First-principles data

the study of adsorption in BEEF-vdW (on RPBE's structures) run on Pd5 Se4(10-2) slab (space group P2₁/c, monoclinic), slab: large finished: standard deviation of the carbon adsorption energy over the BEEF-vdW ensemble = 0.30 eV, Bayesian error estimate for the CH₃ adsorption energy (BEEF-vdW) = 0.12 eV, standard deviation of E_ads(C) − E_ads(CH₃) over the BEEF-vdW ensemble = 0.36 eV